Computed values

HSE06 + SOC run on Ruddlesden-Popper NaYTiO₄ in Pbcm, no. 57, n-type carriers finished: thermoelectric power at 300 K and a carrier density of 1e+18 cm⁻³ = -563 μV/K, thermoelectric power at 300 K and a carrier density of 1e+19 cm⁻³ = -365 μV/K, thermoelectric power at 300 K and a carrier density of 1e+20 cm⁻³ = -171 μV/K, thermoelectric power at 300 K and a carrier density of 1e+21 cm⁻³ = -28 μV/K
HSE06 + SOC run on high-pressure orthorhombic FeP₄, hole transport finished: thermoelectric power at 300 K and a carrier density of 1e+18 cm⁻³ = 525 μV/K, thermoelectric power at 300 K and a carrier density of 1e+19 cm⁻³ = 333 μV/K, thermoelectric power at 300 K and a carrier density of 1e+20 cm⁻³ = 174 μV/K, thermoelectric power at 300 K and a carrier density of 1e+21 cm⁻³ = 66 μV/K
r2SCAN + SOC run on La₄O₄Se₂S in Amm2, no. 38, hole transport finished: thermoelectric power at 300 K and a carrier density of 1e+18 cm⁻³ = 566 μV/K, thermoelectric power at 300 K and a carrier density of 1e+19 cm⁻³ = 370 μV/K, thermoelectric power at 300 K and a carrier density of 1e+20 cm⁻³ = 196 μV/K, thermoelectric power at 300 K and a carrier density of 1e+21 cm⁻³ = 117 μV/K
HSE06 + SOC run on La₄N₂S₃ in Pnnm, no. 58, hole transport finished: thermoelectric power at 300 K and a carrier density of 1e+18 cm⁻³ = 567 μV/K, thermoelectric power at 300 K and a carrier density of 1e+19 cm⁻³ = 368 μV/K, thermoelectric power at 300 K and a carrier density of 1e+20 cm⁻³ = 173 μV/K, thermoelectric power at 300 K and a carrier density of 1e+21 cm⁻³ = 37 μV/K
r2SCAN + SOC run on HgGa4Sb4Te in R3m, electrons (remark: The undoped crystal's own electrons and holes change the coefficient by 10 μV/K or more up to 10¹⁸ per cm³ at 600 K and up to 10¹⁹ at 900 K, and the second set's often at heavier doping and lower temperature too. Those values hang on the gap, and on giving electrons and holes the same relaxation time. r2SCAN can close a real gap. HSE06 gives these bands a gap of 0.34 eV) finished: thermoelectric power at 300 K and a carrier density of 1e+19 cm⁻³ = -94 μV/K, thermoelectric power at 300 K and a carrier density of 1e+20 cm⁻³ = -71 μV/K
HSE06 + SOC run on C₇H₅KOS in C2/c, no. 15, n-type carriers finished: thermoelectric power at 300 K and a carrier density of 1e+18 cm⁻³ = -558 μV/K, thermoelectric power at 300 K and a carrier density of 1e+19 cm⁻³ = -360 μV/K, thermoelectric power at 300 K and a carrier density of 1e+20 cm⁻³ = -170 μV/K, thermoelectric power at 300 K and a carrier density of 1e+21 cm⁻³ = -57 μV/K
HSE06 + SOC run on yttrium bismuth oxide (YBiO₃) in C2/m, no. 12, hole transport finished: thermoelectric power at 300 K and a carrier density of 1e+18 cm⁻³ = 652 μV/K, thermoelectric power at 300 K and a carrier density of 1e+19 cm⁻³ = 454 μV/K, thermoelectric power at 300 K and a carrier density of 1e+20 cm⁻³ = 258 μV/K, thermoelectric power at 300 K and a carrier density of 1e+21 cm⁻³ = 79 μV/K
HSE06 + SOC run on Mg₃TeO₆ in R3̄, no. 148, n-type carriers finished: thermoelectric power at 300 K and a carrier density of 1e+18 cm⁻³ = -385 μV/K, thermoelectric power at 300 K and a carrier density of 1e+19 cm⁻³ = -196 μV/K, thermoelectric power at 300 K and a carrier density of 1e+20 cm⁻³ = -60 μV/K
r2SCAN + SOC run on CsSbClF₃ in I4̄2m, no. 121, n-type carriers finished: thermoelectric power at 300 K and a carrier density of 1e+18 cm⁻³ = -668 μV/K, thermoelectric power at 300 K and a carrier density of 1e+19 cm⁻³ = -470 μV/K, thermoelectric power at 300 K and a carrier density of 1e+20 cm⁻³ = -274 μV/K, thermoelectric power at 300 K and a carrier density of 1e+21 cm⁻³ = -88 μV/K
HSE06 + SOC run on Ba(OH)I in Pnma, no. 62, n-type carriers finished: thermoelectric power at 300 K and a carrier density of 1e+18 cm⁻³ = -372 μV/K, thermoelectric power at 300 K and a carrier density of 1e+19 cm⁻³ = -194 μV/K, thermoelectric power at 300 K and a carrier density of 1e+20 cm⁻³ = -99 μV/K, thermoelectric power at 300 K and a carrier density of 1e+21 cm⁻³ = -27 μV/K
HSE06 + SOC run on lithium copper arsenide (Li₂CuAs) in P6₃/mmc, no. 194, hole transport finished: thermoelectric power at 300 K and a carrier density of 1e+18 cm⁻³ = 29 μV/K, thermoelectric power at 300 K and a carrier density of 1e+19 cm⁻³ = 30 μV/K, thermoelectric power at 300 K and a carrier density of 1e+20 cm⁻³ = 34 μV/K, thermoelectric power at 300 K and a carrier density of 1e+21 cm⁻³ = 23 μV/K
r2SCAN + SOC run on cadmium zinc oxide (CdZn₃O₄) in Pmn2₁, no. 31, hole transport (remark: The undoped crystal's own electrons and holes change the coefficient by 10 μV/K or more up to 10¹⁹ per cm³ at 900 K, and the second set's often at heavier doping and lower temperature too. Those values, of which some even have their sign reversed, hang on the gap, and on giving electrons and holes the same relaxation time. r2SCAN usually makes a gap too narrow. HSE06 gives these bands a gap of 1.98 eV) finished: thermoelectric power at 300 K and a carrier density of 1e+18 cm⁻³ = 623 μV/K, thermoelectric power at 300 K and a carrier density of 1e+19 cm⁻³ = 426 μV/K, thermoelectric power at 300 K and a carrier density of 1e+20 cm⁻³ = 240 μV/K, thermoelectric power at 300 K and a carrier density of 1e+21 cm⁻³ = 96 μV/K
r2SCAN + SOC run on potassium silver selenide (KAgSe) in P4/nmm, no. 129, hole transport (remark: The undoped crystal's own electrons and holes change the coefficient by 10 μV/K or more up to 10¹⁸ per cm³ at 900 K, and the second set's often at heavier doping and lower temperature too. Those values hang on the gap, and on giving electrons and holes the same relaxation time. r2SCAN usually makes a gap too narrow. HSE06 gives these bands a gap of 1.34 eV) finished: thermoelectric power at 300 K and a carrier density of 1e+18 cm⁻³ = 546 μV/K, thermoelectric power at 300 K and a carrier density of 1e+19 cm⁻³ = 349 μV/K, thermoelectric power at 300 K and a carrier density of 1e+20 cm⁻³ = 167 μV/K, thermoelectric power at 300 K and a carrier density of 1e+21 cm⁻³ = 66 μV/K
HSE06 + SOC run on bixbyite In2O3 in Ia-3, electrons finished: thermoelectric power at 300 K and a carrier density of 1e+18 cm⁻³ = -301 μV/K, thermoelectric power at 300 K and a carrier density of 1e+19 cm⁻³ = -126 μV/K, thermoelectric power at 300 K and a carrier density of 1e+20 cm⁻³ = -33 μV/K
r2SCAN + SOC run on strontium bismuth vanadium oxide (SrBiVO₅) in P1̄, no. 2, hole transport finished: thermoelectric power at 300 K and a carrier density of 1e+18 cm⁻³ = 640 μV/K, thermoelectric power at 300 K and a carrier density of 1e+19 cm⁻³ = 443 μV/K, thermoelectric power at 300 K and a carrier density of 1e+20 cm⁻³ = 250 μV/K, thermoelectric power at 300 K and a carrier density of 1e+21 cm⁻³ = 92 μV/K
HSE06 + SOC run on bismuth telluride (Bi₂Te₃) in Fmm2, no. 42, n-type carriers finished: thermoelectric power at 300 K and a carrier density of 1e+18 cm⁻³ = -296 μV/K, thermoelectric power at 300 K and a carrier density of 1e+19 cm⁻³ = -187 μV/K, thermoelectric power at 300 K and a carrier density of 1e+20 cm⁻³ = -42 μV/K